Simulation summary

Calculations on chalcopyrite CuGaTe₂ with PET-OMAD-S (machine-learned potential) yield a unit cell volume (16 atoms) of 430.8 Å³.
With HSE06+D3, we obtain for 1T-PtS₂ a cell volume of 55.40 Å³ and a number of atoms in the cell of 3.
With MACE-MPA-0+D3(BJ) (machine-learned potential), we obtain for As₃PSi₂Zn₂ (C2) a unit cell volume of 333.0 Å³ and a number of formula units Z of 2.
Calculations on CFeO₄Tl (P6₃) with r2SCAN+U yield a volume of the unit cell of 595.1 Å³ and a number of atoms in the cell of 42.
Calculations on ZrAg2Ga (I4/mmm) with DFT-r2SCAN yield a cell volume V (Z = 2) of 144.5 Å³.
Calculations on BaNi₂Si₂Y (P4mm) with rev-vdW-DF2 yield a cell volume of 123.3 Å³, a number of atoms in the cell of 6 and a volume per atom of 20.56 Å³.
With MACE-MPA-0 (machine-learned potential), we obtain for Ta2Ru3IrAl2 (P4mm) a unit cell volume (Z = 1) of 119.0 Å³.
Calculations on CoHfIrSi₂ (Cmme) with DFT-PBEsol yield a unit cell volume (20 atoms) of 282.5 Å³.
With DFT-HSE06, we obtain for Pd₃Y₂Zn (P4/mmm) a cell volume V (Z = 1) of 114.8 Å³.
With DFT-r2SCAN, we obtain for O₆OsPb₂Tl (P2₁/c) a volume of the conventional unit cell (20 atoms) of 312.4 Å³.
With DFT-PBEsol, we obtain for RbTl3I4 (Cmmm) a unit cell volume of 682.5 Å³ and a number of atoms in the cell of 16.
With MEAM (force field), we obtain for L12 Pt3Ni (Pm-3m) a cell volume (4 atoms) of 56.32 Å³ and a volume per atom of 14.08 Å³.
Calculations on Al4BP5 (Cm) with DFT-r2SCAN yield a volume of the unit cell (Z = 2) of 371.1 Å³ and a volume per atom of 18.55 Å³.
Calculations on TaRu (P4/mmm) with DFT (LDA) yield a unit-cell volume of 30.28 Å³ and a number of atoms in the cell of 2.
Calculations on O₆Pb₂RuZr (P4/mmm) with SevenNet-0 (machine-learned potential) yield a volume of the unit cell (Z = 1) of 139.2 Å³.
Calculations on EuS₃₅W₁₈ (P3m1) with r2SCAN+rVV10 yield a volume of the unit cell of 992.0 Å³, a number of formula units Z of 1 and a volume per atom of 18.37 Å³.
Calculations on Cu₃PTe₄ (P4̄3m) with DFT (LDA) yield a cell volume V (Z = 1) of 200.2 Å³.
Calculations on BrCl₃Cs₂Mg (Pnma) with DFT-r2SCAN yield a conventional cell volume (28 atoms) of 1006 Å³ and a volume per atom of 35.94 Å³.
With DFT-r2SCAN, we obtain for Fe3Co2Si3 (I-42d) a volume of the unit cell (32 atoms) of 337.0 Å³.
With SevenNet-l3i5 (machine-learned potential), we obtain for rhodochrosite (CMnO₃) a cell volume V (hexagonal axes, Z = 6) of 323.1 Å³.
Calculations on Hf2Mo3VC6 (P3m1) with SG4 yield a volume of the conventional unit cell (Z = 1) of 126.1 Å³ and a volume per atom of 10.51 Å³.
Calculations on LiNaRb₂Se₄Zn₂ (C222) with DFT-PBEsol yield a volume of the unit cell of 497.3 Å³ and a number of formula units Z of 2.
With DFT-r2SCAN, we obtain for Os₃ReTh₂ (Amm2) a unit cell volume (Z = 4) of 461.5 Å³.
Calculations on AsCa₂I (R3̄m) with r2SCAN+rVV10 yield a unit cell volume (hexagonal axes) of 365.2 Å³ and a number of formula units Z of 3.